Computed values

Formula, Symmetry, Method, Remark, Ratio of bulk modulus to shear modulus, Longitudinal wave velocity [km/s], Transverse speed of sound [km/s], Average elastic wave velocity vm [km/s], Debye temp. [K], Minimum lattice contribution to the thermal conductivity [W/(m·K)], expt.
Sr3Au2Bi2, C2/m, r2SCAN+rVV10, "metallic, and in good metals electrons carry most of the heat", 2.05, 2.91, 1.58, 1.76, 167, 0.34, -
FeCo2PtN, P4/mmm, r2SCAN, "metallic, and in good metals electrons carry most of the heat", 2.09, 5.74, 3.10, 3.46, 463, 1.3, -
TiNbPd, P4/nmm, r2SCAN, "metallic, and in good metals electrons carry most of the heat", 3.45, 5.14, 2.35, 2.65, 310, 0.85, -
BaSr4Ni, C2/c, r2SCAN, "metallic, and in good metals electrons carry most of the heat", 1.56, 2.71, 1.60, 1.77, 145, 0.25, -
BiNi2ScO6, R3, r2SCAN+U, -, 2.18, 6.36, 3.39, 3.79, 502, 1.4, -
NiSn(SO4)2, C2/m, r2SCAN+U, -, 1.90, 5.23, 2.91, 3.24, 412, 1.1, -
Rh2Ga9, P21/c, r2SCAN, "metallic, and in good metals electrons carry most of the heat", 1.78, 4.74, 2.69, 2.99, 351, 0.88, "Rh2Ga9 (Rh2Ga9 type, Pc): Debye temperature = 324 K"
Ba4RhSe, C2/m, r2SCAN+rVV10, "metallic, and in good metals electrons carry most of the heat", 2.12, 2.19, 1.18, 1.32, 110, 0.20, -